compound & symmetry & theory & result \\
\hline
LiTiPdGa & F-43m & SOGGA & unit cell volume 220.6 Å³; number of formula units Z 4 \\
gamma-lithium metaborate & - & PET-OMAD-S (machine-learned potential) & conventional cell volume 114.6 Å³; number of atoms in the cell 16 \\
Ga₆Al₄P₈SbAs & Pm & PET-OMat-S (machine-learned potential) & cell volume V 438.7 Å³; number of formula units Z 1 \\
BaCaZr2O6 & I-42m & r2SCAN & unit cell volume 279.1 Å³; number of formula units Z 2; volume per atom 13.95 Å³ \\